Simulation summary

We ran revPBE on rhombohedral Mn2AlNbS6 (R3, no. 146) (remark: another spin order may be lower) and found that its total spin moment is 6.02 μB/formula unit.
We ran hybrid DFT (HSE06) on tetragonal Zn2SnS4 (I-42m, no. 121) and found that its total spin moment is 0.00 μB/formula unit.
We ran DFT (r2SCAN) on Re2FeB2 (Immm) and found that its total spin moment is 1.52 μB/formula unit.
When tetragonal PuOs2Si2 (I4/mmm, no. 139) is calculated with mBEEF, the total spin moment is 5.18 μB/formula unit.
When tetragonal Pt2Ga (I4/mmm, no. 139) is calculated with DFT (r2SCAN), the total spin moment is 0.00 μB/formula unit.
We ran DFT (r2SCAN) on hexagonal NaAg3Bi2O6 (P6_322, no. 182) and found that its total spin moment is 0.00 μB/formula unit.
We ran r2SCAN+U on orthorhombic Eu3FeO6 (Cmc2_1, no. 36) and found that its total spin moment is 13.0 μB/formula unit.
We ran DFT (r2SCAN) on TiFe2Pd8 (C2/m) and found that its total spin moment is 7.36 μB/formula unit.
When TiV2ZnC2 (P-6m2) is calculated with DFT (r2SCAN), the total spin moment is 0.00 μB/formula unit.
We ran DFT (r2SCAN) on monoclinic K2PrSbS4 (C2, no. 5) (remark: 4f moments left out) and found that its total spin moment is 0.00 μB/formula unit.
We ran DFT (r2SCAN) on full-Heusler Co2FeAl and found that its total spin moment is 5.01 μB/formula unit.
When trigonal Bi15Mg32NbO72 (P3, no. 143) is calculated with DFT (r2SCAN), the total spin moment is 0.00 μB/formula unit.